TiTaPt2 [P4/mmm]
functional: r²SCAN
field gradient Vzz (Ti): 1.41 ×10²¹ V/m²
field gradient's asymmetry (Ti): 0.03
quadrupole coupling size (Ti): 8.42 MHz
highest NQR line (Ti): 1.80 MHz

Ni₅Ge [C2/m, no. 12]
functional: r²SCAN
field gradient Vzz (Ge): -1.39 ×10²¹ V/m²
field gradient's asymmetry (Ge): 0.63
quadrupole coupling size (Ge): 6.59 MHz
highest NQR line (Ge): 1.06 MHz

Zr₇Rh₂Pt₂ [Imm2, no. 44]
functional: r²SCAN
field gradient Vzz (Rh): 13.0 ×10²¹ V/m²
field gradient's asymmetry (Rh): 0.60

Ba₂LaMoO₆ [C2/m, no. 12]
functional: r²SCAN+U
field gradient Vzz (Ba): -3.56 ×10²¹ V/m²
field gradient's asymmetry (Ba): 0.29
quadrupole coupling size (Ba): 20.3 MHz
highest NQR line (Ba): 10.3 MHz
field gradient Vzz (La): -6.93 ×10²¹ V/m²
field gradient's asymmetry (La): 0.78

Hf₃IrZn₂ [P-3m1, no. 164]
functional: r²SCAN
field gradient Vzz (Zn): 0.53 ×10²¹ V/m²
field gradient's asymmetry (Zn): 0.00
quadrupole coupling size (Zn): 1.58 MHz
highest NQR line (Zn): 0.473 MHz

Ba₂Mg₁₂Si₇ [P-3, no. 147]
functional: r²SCAN
field gradient Vzz (Ba): -5.84 ×10²¹ V/m²
field gradient's asymmetry (Ba): 0.00
quadrupole coupling size (Ba): 33.3 MHz
highest NQR line (Ba): 16.6 MHz

AcHI₂ [R3m, no. 160]
functional: r²SCAN+rVV10
field gradient Vzz (Ac): 13.8 ×10²¹ V/m²
field gradient's asymmetry (Ac): 0.00
field gradient Vzz (H): -0.32 ×10²¹ V/m²
field gradient's asymmetry (H): 0.00
quadrupole coupling size (H): 0.022 MHz
highest NQR line (H): 0.017 MHz

Sr2Au3Ga4Si [P-4m2]
functional: r²SCAN
field gradient Vzz (Sr): 2.68 ×10²¹ V/m²
field gradient's asymmetry (Sr): 0.66
quadrupole coupling size (Sr): 19.8 MHz
highest NQR line (Sr): 3.18 MHz
field gradient Vzz (Si): -4.16 ×10²¹ V/m²
field gradient's asymmetry (Si): 0.00

Mn₂Ni₃Pt₃ [Pmmm, no. 47]
functional: r²SCAN
field gradient Vzz (Mn): 1.12 ×10²¹ V/m²
field gradient's asymmetry (Mn): 0.90
quadrupole coupling size (Mn): 8.94 MHz
highest NQR line (Mn): 2.40 MHz

ordered Cd₀.₅Zn₀.₅S [I-42d, no. 122]
functional: r²SCAN
field gradient Vzz (Cd): 2.41 ×10²¹ V/m²
field gradient's asymmetry (Cd): 0.00
field gradient Vzz (Zn): -0.58 ×10²¹ V/m²
field gradient's asymmetry (Zn): 0.00
quadrupole coupling size (Zn): 1.71 MHz
highest NQR line (Zn): 0.513 MHz

Ca₂Fe₂O₇ [Fd-3m, no. 227]
functional: r²SCAN+U
field gradient Vzz (Ca): -7.37 ×10²¹ V/m²
field gradient's asymmetry (Ca): 0.00
quadrupole coupling size (Ca): 7.27 MHz
highest NQR line (Ca): 1.56 MHz
field gradient Vzz (Fe): 0.89 ×10²¹ V/m²
field gradient's asymmetry (Fe): 0.00

ErCo12B6 [R-3m]
functional: r²SCAN
field gradient Vzz (B): 0.74 ×10²¹ V/m²
field gradient's asymmetry (B): 0.67
quadrupole coupling size (B): 0.727 MHz
highest NQR line (B): 0.390 MHz

YMg₁₄Zr [Pm, no. 6]
functional: r²SCAN
field gradient Vzz (Y): -0.96 ×10²¹ V/m²
field gradient's asymmetry (Y): 0.34
field gradient Vzz (Zr): -3.45 ×10²¹ V/m²
field gradient's asymmetry (Zr): 0.93
quadrupole coupling size (Zr): 14.7 MHz
highest NQR line (Zr): 3.93 MHz

Ta₂Pd₉Te [P4/mmm, no. 123]
functional: r²SCAN
field gradient Vzz (Ta): 1.54 ×10²¹ V/m²
field gradient's asymmetry (Ta): 0.00
quadrupole coupling size (Ta): 118 MHz
highest NQR line (Ta): 25.3 MHz
field gradient Vzz (Te): 2.52 ×10²¹ V/m²
field gradient's asymmetry (Te): 0.00

SrFeCl₄ [I4₁22, no. 98]
functional: r²SCAN+U+rVV10
field gradient Vzz (Cl): 7.39 ×10²¹ V/m²
field gradient's asymmetry (Cl): 0.51
quadrupole coupling size (Cl): 14.6 MHz
highest NQR line (Cl): 7.60 MHz

Y5Sb4Se [I4/mmm]
functional: r²SCAN+rVV10
field gradient Vzz (Se): -4.23 ×10²¹ V/m²
field gradient's asymmetry (Se): 0.00

La₂NiMnO₆ (lanthanum nickel manganite) [Fm-3m, no. 225]
functional: r²SCAN+U
field gradient Vzz (La): 0.00 ×10²¹ V/m²
field gradient Vzz (Ni): 0.00 ×10²¹ V/m²
field gradient Vzz (Mn): 0.00 ×10²¹ V/m²
field gradient Vzz (O): 6.40 ×10²¹ V/m²
field gradient's asymmetry (O): 0.00
quadrupole coupling size (O): 3.96 MHz

Ir3Zn [Imm2]
functional: r²SCAN
field gradient Vzz (Zn): 4.73 ×10²¹ V/m²
field gradient's asymmetry (Zn): 0.11
quadrupole coupling size (Zn): 14.0 MHz
highest NQR line (Zn): 4.18 MHz

Mg3RhAg2 [P4/mmm]
functional: r²SCAN
field gradient Vzz (Rh): 3.65 ×10²¹ V/m²
field gradient's asymmetry (Rh): 0.00
field gradient Vzz (Ag): -1.47 ×10²¹ V/m²
field gradient's asymmetry (Ag): 0.00

Sr₂Rh₃Ge₅ [Ibam, no. 72]
functional: r²SCAN
field gradient Vzz (Sr): 1.10 ×10²¹ V/m²
field gradient's asymmetry (Sr): 0.75
quadrupole coupling size (Sr): 8.08 MHz
highest NQR line (Sr): 1.28 MHz

Y₆Pt₂N [P2₁/c, no. 14]
functional: r²SCAN
field gradient Vzz (N): -0.74 ×10²¹ V/m²
field gradient's asymmetry (N): 0.86
quadrupole coupling size (N): 0.367 MHz
highest NQR line (N): 0.354 MHz

LiHgInF₆ [P4₂nm, no. 102]
functional: r²SCAN
field gradient Vzz (Li): -0.034 ×10²¹ V/m²
quadrupole coupling size (Li): 0.033 MHz
highest NQR line (Li): 0.017 MHz
field gradient Vzz (In): 4.78 ×10²¹ V/m²
field gradient's asymmetry (In): 0.57

Ba₂SrInO [P4/mmm, no. 123]
functional: r²SCAN+rVV10
field gradient Vzz (Ba): -9.49 ×10²¹ V/m²
field gradient's asymmetry (Ba): 0.34
quadrupole coupling size (Ba): 54.2 MHz
highest NQR line (Ba): 27.6 MHz
field gradient Vzz (Sr): -12.1 ×10²¹ V/m²
field gradient's asymmetry (Sr): 0.00

BaSr₂F₈ [Cm, no. 8]
functional: r²SCAN
field gradient Vzz (Ba): -9.51 ×10²¹ V/m²
field gradient's asymmetry (Ba): 0.88
quadrupole coupling size (Ba): 54.3 MHz
highest NQR line (Ba): 30.5 MHz
field gradient Vzz (Sr): 4.81 ×10²¹ V/m²
field gradient's asymmetry (Sr): 0.38